| formula | space group | case | theory | result |
|---|---|---|---|---|
| F2HNa3 | Immm, orthorhombic | - | G0W0+BSE | exciton binding energy (lowest direct state) 1.965 eV; spectral position of the lowest-energy bright exciton 7.391 eV; n_BSE(589 nm) 1.468 |
| MnNbOF5·4H2O | P21, monoclinic | double counting: following, kelvin: 600 | PBEsol+DMFT at 600 K | magnetic-ion share of the DMFT DOS at the gap edge where that share is smaller (0 if gapless or if a wide band sets the gap) 0.00 % |
| Ba2FeO3F | P4/nmm | at 300 K | r2SCAN+U | frequency at which the normalised accumulated lattice thermal conductivity for 100 nm crystallites reaches 50% 71 cm⁻¹; frequency at which the normalised accumulated lattice thermal conductivity for 100 nm crystallites reaches 90% 323 cm⁻¹ |
| calcium zinc hafnium oxide CaZnHf2O6 | Imm2, orthorhombic | - | LDA | theoretical lowest direct bandgap 3.243 eV |
| Cl2K5NbO4 | Amm2, orthorhombic | - | r²SCAN | electron DOS effective mass 0.59 mₑ; Nc at 300 K 1.1e+19 cm⁻³; splitting between the lowest and second-lowest conduction bands 1.28 eV; effective hole mass 4.7 mₑ; DOS effective mass m*_DOS (holes) 8.4 mₑ; Nv at 300 K 6.1e+20 cm⁻³ |
| SSi2Te3 | Cm, monoclinic | - | r2SCAN+rVV10 | formation energy relative to the convex hull 52 meV/atom; cohesive energy of the solid 3.57 eV per atom; theoretical density 3.96 g/cm3; formation energy with SOC -0.192 eV per atom |
| ZnScNb2N5 | R-3m | - | r²SCAN | net spin moment 0.0 Bohr magnetons per atom |
| magnesium cadmium mercury sulfide MgCdHg2S4 | Pm, monoclinic | - | optB88-vdW | ΔHf -0.7 eV per atom |
| CdInLaSe2Te | Pm, monoclinic | - | r²SCAN | average distance from the Cd site to its 4 nearest neighbors 2.782 Å |
| Y4IrSi3 | Pmm2 | - | r²SCAN | DOS at the Fermi level 0.61 per eV per atom |
| Mg3CdO4 | Cmmm | - | r²SCAN | single-crystal elastic constant C11 305 GPa; single-crystal elastic constant C12 106 GPa; single-crystal elastic constant C13 72.9 GPa; single-crystal elastic constant C22 270 GPa; single-crystal elastic constant C23 101 GPa; single-crystal elastic constant C33 298 GPa |
| indium molybdenum oxide In2MoO6 | P42/mnm, tetragonal | 300 K | r²SCAN | lattice thermal conductivity along the a axis within a single 100 nm grain 6.0 W m⁻¹ K⁻¹; κL along b in a single 100 nm grain 6.0 W m⁻¹ K⁻¹; lattice thermal conductivity along the c axis within a single 100 nm grain 5.1 W m⁻¹ K⁻¹ |